Compound, Symmetry, Theory, Energy above hull [meV/atom], Cohesive energy [eV/atom], States at Fermi level [per eV per atom], Unenhanced Sommerfeld coefficient [mJ/(mol K²)], Density [g/cm³], Formation energy with spin-orbit coupling [eV/atom]
Ca4CuIr, No. 15, DFT (r2SCAN), 39, 3.44, 0.51, 7.20, 4.13, -0.200
Pd12PtZn3, No. 123, DFT (r2SCAN), 31, 3.96, 1.24, 46.9, 11.84, -0.251